With r2SCAN+rVV10, we obtain for SrCdInBr5 (space group C2/c) a hull distance of 89 meV atom⁻¹, an E_coh per atom of 3.07 eV atom⁻¹ and a mass per unit volume of 4.08 g/cm³.
Calculations on Ag2ZnP2O7 (space group P42/mnm, no. 136) with r2SCAN yield a splitting of the top two valence bands of 0.00 eV.
Calculations on A15 Nb3Si (space group Pm-3n) with r2SCAN yield a ΔEf of -0.41 eV atom⁻¹.
With r2SCAN, we obtain for NiPt (space group P4/nmm, no. 129) an electronic DOS at the Fermi energy of 0.83 per eV per atom.